Computed values

At the r2SCAN+rVV10 level, monoclinic InSb2Sc (space group Pc, no. 7) shows a net magnetisation of 0.00 μB per formula unit.

At the PBEsol+SOC level, orthorhombic BeMn2O3 (space group Imm2, no. 44) (remark: not the ground state) shows a net magnetisation of 10.00 μB per formula unit.